First-principles data

HSE06 run on LiCN (space group Pnma) finished: computed band-gap energy = 7.3 eV